Calculated properties

## P4/mmm PdHg(101) on P63/mmc AgAlO2(11-20)
r²SCAN+rVV10 with HSE06 band edges results
remark: this method failed a lab check: a barrier's change between two metals on one substrate
n-type Schottky barrier: 1.33 eV
p-type Schottky barrier: 1.55 eV

## YH2(111)/La2O2S(0001) interface
r²SCAN+rVV10 with HSE06 band edges results
remark: this method failed a lab check: a barrier's change between two metals on one substrate
n-type Schottky barrier: 0.646 eV
p-type Schottky barrier: 3.44 eV

## TaRu on β-Ga2O3(001)
r²SCAN with HSE06 band edges results
remark: this method failed its lab check
n-type Schottky barrier: 0.28 eV
p-type Schottky barrier: 3.91 eV

## YP(100)/Ga2AsP(001) [zincblende (100)] interface
r²SCAN+rVV10 with HSE06 band edges results
remark: this method failed a lab check: a barrier's change between two metals on one substrate
n-type Schottky barrier: 1.71 eV
p-type Schottky barrier: 0.05 eV

## AlP(110) with a Sb overlayer
r²SCAN with HSE06 band edges results
remark: this method failed a lab check: a barrier's change between two contacts on one III–V crystal; this method failed a lab check: a barrier's change between two nitrides or other such compounds on Si or Ge
n-type Schottky barrier: 0.699 eV
p-type Schottky barrier: 1.56 eV

## Fd-3m PrPt2(111) on P63/mmc Li3As(0001)
r²SCAN+rVV10 with HSE06 band edges results
remark: this method failed a lab check: a barrier's change between two metals on one substrate; 4f levels left out
n-type Schottky barrier: 0.0486 eV
p-type Schottky barrier: 1.03 eV

## Ti2AlN(0001)/hexagonal BN(0001) interface
r²SCAN+rVV10 with HSE06 band edges results
remark: this method failed a lab check: a barrier's change between two metals on one substrate
n-type Schottky barrier: 1.82 eV
p-type Schottky barrier: 3.70 eV

## InP(001) with a Be overlayer
r²SCAN with HSE06 band edges results
remark: this method failed a lab check: a barrier's change between two contacts on one III–V crystal; this method failed a lab check: a barrier's change between two nitrides or other such compounds on Si or Ge
n-type Schottky barrier: 0.08 eV
p-type Schottky barrier: 1.26 eV